Formula & Symmetry & Theory & Energy above hull [meV/atom] & Cohesive energy [eV/atom] & States at Fermi level [per eV per atom] & Unenhanced Sommerfeld coefficient [mJ/(mol K²)] & Density [g/cm³] \\
\hline
BaMgCoGa2 & P4/mmm & DFT (r2SCAN) & 117 & 3.08 & 0.26 & 3.10 & 5.50 \\
Cr-Fe-Ni compound Cr$_2$FeNi & Pmmm, #47 & DFT (r2SCAN) & 178 & 3.95 & 0.59 & 5.56 & 7.31 \\
Sc-Fe-Ag compound Sc$_4$FeAg$_3$ & P4/mmm, #123 & DFT (r2SCAN) & 50 & 3.86 & 0.86 & 16.16 & 6.09 \\
CaY$_6$Se$_8$ (calcium yttrium selenide) & Fm$\bar{3}$m, #225 & r2SCAN+rVV10 & 14 & 5.48 & 0.24 & 8.5 & 5.32 \\